With PBEsol with the coupling to phonons, we obtain for LaY (P63/mmc) a linear specific heat coefficient of 11.36 mJ/(mol K²).
With PBEsol with the coupling to phonons, we obtain for LiPdGa2 (Fm-3m) a linear specific heat coefficient of 2.90 mJ/(mol K²).
Calculations on cubic In1 Nb1 Ti2 (Fm3̄m) with PBEsol with the coupling to phonons yield a linear specific heat coefficient of 11.26 mJ/(mol K²).
With PBEsol with the coupling to phonons, we obtain for hexagonal Pd1 Ra1 Tl1 (P6̄2m) a linear specific heat coefficient of 6.83 mJ/(mol K²).
Calculations on tetragonal Lu2 Ni1 Pd1 (P4/mmm) with PBEsol with the coupling to phonons yield a linear specific heat coefficient of 7.39 mJ/(mol K²).
With PBEsol with the coupling to phonons, we obtain for antiperovskite La₃InN (Pm3̄m) a linear specific heat coefficient of 8.19 mJ/(mol K²).
Calculations on rock-salt yttrium monoselenide (Fm3̄m) with PBEsol with the coupling to phonons yield a linear specific heat coefficient of 4.11 mJ/(mol K²).
Calculations on antifluorite diiridium phosphide with PBEsol with the coupling to phonons yield a linear specific heat coefficient of 2.29 mJ/(mol K²).
Calculations on trigonal Au1 Bi2 Pd1 (P3̄m1) with PBEsol with the coupling to phonons yield a linear specific heat coefficient of 5.97 mJ/(mol K²).
Calculations on orthorhombic B2 La1 N2 Th1 (Amm2) with PBEsol with the coupling to phonons yield a linear specific heat coefficient of 3.49 mJ/(mol K²).
With PBEsol with the coupling to phonons, we obtain for Heusler Cu₂HfAl (Fm3̄m) a linear specific heat coefficient of 3.83 mJ/(mol K²).
Calculations on cubic As1 Pd1 Sb1 (P2₁3) with PBEsol with the coupling to phonons yield a linear specific heat coefficient of 2.63 mJ/(mol K²).
With PBEsol with the coupling to phonons, we obtain for Sr3Al4Si2 (P-3m1) a linear specific heat coefficient of 16.17 mJ/(mol K²).
With PBEsol with the coupling to phonons, we obtain for tetragonal Ag1 Th2 (I4/mcm) a linear specific heat coefficient of 17.41 mJ/(mol K²).
With PBEsol with the coupling to phonons, we obtain for LaRuBN (P4/nmm) a linear specific heat coefficient of 7.61 mJ/(mol K²).
Calculations on cubic Ag1 Bi1 Mg1 (F4̄3m) with PBEsol with the coupling to phonons yield a linear specific heat coefficient of 1.86 mJ/(mol K²).
Calculations on tetragonal Lu2 Ru1 Zn1 (P4/mmm) with PBEsol with the coupling to phonons yield a linear specific heat coefficient of 7.67 mJ/(mol K²).
Calculations on TiP-type HfAs (P63/mmc) with PBEsol with the coupling to phonons yield a linear specific heat coefficient of 1.61 mJ/(mol K²).
Calculations on NbRu2Zn (Fm-3m) with PBEsol with the coupling to phonons yield a linear specific heat coefficient of 13.11 mJ/(mol K²).
Calculations on hexagonal Y1 Zr2 (P6/mmm) with PBEsol with the coupling to phonons yield a linear specific heat coefficient of 12.28 mJ/(mol K²).
With PBEsol with the coupling to phonons, we obtain for cubic Au1 Ba1 (Pm3̄m) a linear specific heat coefficient of 5.68 mJ/(mol K²).
With PBEsol with the coupling to phonons, we obtain for L10 TiGa (P4/mmm) a linear specific heat coefficient of 4.29 mJ/(mol K²).
With PBEsol with the coupling to phonons, we obtain for Cr3Si-type Mo₃Sn a linear specific heat coefficient of 7.91 mJ/(mol K²).
Calculations on orthorhombic Ge1 H1 Sc1 (Cmcm) with PBEsol with the coupling to phonons yield a linear specific heat coefficient of 2.48 mJ/(mol K²).